Simulation summary

At the r²SCAN+rVV10 level, monolayer SnSe2 on Nb(110) (remark: the sheet didn't stay whole) shows a work of separation without relaxation of 6.092 J/m2, a sheet-to-surface distance of 1.879 angstrom, a WF of the contact of 4.625 eV and a VL shift on addition of the two-dimensional layer of 1.028 eV.

At the r²SCAN+rVV10 level, monolayer SnS2 on Pd(111) shows a work of separation without relaxation of 1.92 J/m2, a sheet-to-surface distance of 2.00 angstrom, a WF of the contact of 5.32 eV and a VL shift on addition of the two-dimensional layer of -0.0230 eV.

According to r²SCAN+rVV10, the 1L GeSe/Nb₂CS₂ interface has a work of separation without relaxation of 0.399 J/m2, a sheet-to-surface distance of 3.103 angstrom, a WF of the contact of 5.798 eV and a VL shift on addition of the two-dimensional layer of -0.663 eV.

According to r²SCAN+rVV10, the 1L WSi₂N₄/Rh (100) interface has a work of separation without relaxation of 0.593 J/m2, a sheet-to-surface distance of 2.771 angstrom, a WF of the contact of 5.196 eV and a VL shift on addition of the two-dimensional layer of -1.306 eV.

According to r²SCAN+rVV10, the 1L ZrS₃/Au (111) interface has a work of separation without relaxation of 0.584 J/m2, a sheet-to-surface distance of 2.84 angstrom, a WF of the contact of 5.211 eV and a VL shift on addition of the two-dimensional layer of -0.418 eV.

According to r²SCAN+rVV10, the 1L GaSe/Ni (100) interface has a work of separation without relaxation of 1.13 J/m2, a sheet-to-surface distance of 2.17 angstrom, a WF of the contact of 5.05 eV and a VL shift on addition of the two-dimensional layer of -0.765 eV.

At the r²SCAN+rVV10 level, monolayer WSi2N4 on Nb(100) (remark: the sheet didn't stay whole) shows a work of separation without relaxation of 1.46 J/m2, a sheet-to-surface distance of 2.63 angstrom, a WF of the contact of 3.65 eV and a VL shift on addition of the two-dimensional layer of 0.0278 eV.

According to r²SCAN+rVV10, the 1L PtS₂/Pt (111) interface has a work of separation without relaxation of 1.598 J/m2, a sheet-to-surface distance of 2.181 angstrom, a WF of the contact of 5.849 eV and a VL shift on addition of the two-dimensional layer of -0.438 eV.

At the r²SCAN+rVV10 level, the 1L GaSe/Nb (110) interface (remark: the sheet didn't stay whole) shows a work of separation without relaxation of 3.436 J/m2, a sheet-to-surface distance of 2.188 angstrom, a WF of the contact of 4.710 eV and a VL shift on addition of the two-dimensional layer of 0.014 eV.

According to r²SCAN+rVV10, monolayer MoSe2 on PtTe has a work of separation without relaxation of 0.341 J/m2, a sheet-to-surface distance of 3.429 angstrom, a WF of the contact of 4.794 eV and a VL shift on addition of the two-dimensional layer of 0.042 eV.

At the r²SCAN+rVV10 level, monolayer PbI2 on Cd(0001) shows a work of separation without relaxation of 0.264 J/m2, a sheet-to-surface distance of 3.57 angstrom, a WF of the contact of 3.90 eV and a VL shift on addition of the two-dimensional layer of -0.106 eV.

According to r²SCAN+rVV10, the 1L phosphorene/Ti (0001) interface (remark: the sheet didn't stay whole) has a work of separation without relaxation of 5.61 J/m2, a sheet-to-surface distance of 1.74 angstrom, a WF of the contact of 4.57 eV and a VL shift on addition of the two-dimensional layer of -0.116 eV.

At the r²SCAN+rVV10 level, monolayer α-In2Se3 (octahedral In down) on W(111) (remark: the sheet didn't stay whole) shows a work of separation without relaxation of 4.136 J/m2, a sheet-to-surface distance of 1.676 angstrom, a WF of the contact of 4.260 eV and a VL shift on addition of the two-dimensional layer of -0.172 eV.

According to r²SCAN+rVV10, the 1L ZrS₂/Td-WTe₂ interface has a work of separation without relaxation of 0.252 J/m2, a sheet-to-surface distance of 3.33 angstrom, a WF of the contact of 4.70 eV and a VL shift on addition of the two-dimensional layer of 0.616 eV.

At the r²SCAN+rVV10 level, the 1L SnSe/Rh (100) interface (remark: the sheet didn't stay whole) shows a work of separation without relaxation of 3.19 J/m2, a sheet-to-surface distance of 1.95 angstrom, a WF of the contact of 5.20 eV and a VL shift on addition of the two-dimensional layer of -1.20 eV.

At the r²SCAN+rVV10 level, the 1L GaSe/PtTe₂ interface shows a work of separation without relaxation of 0.226 J/m2, a sheet-to-surface distance of 3.622 angstrom, a WF of the contact of 4.417 eV and a VL shift on addition of the two-dimensional layer of -0.088 eV.

According to r²SCAN+rVV10, monolayer SnSe2 on TiS2 has a work of separation without relaxation of 0.245 J/m2, a sheet-to-surface distance of 3.314 angstrom, a WF of the contact of 6.003 eV and a VL shift on addition of the two-dimensional layer of -0.209 eV.

At the r²SCAN+rVV10 level, the 1L arsenene/Al (110) interface shows a work of separation without relaxation of 0.722 J/m2, a sheet-to-surface distance of 2.45 angstrom and a WF of the contact of 4.12 eV.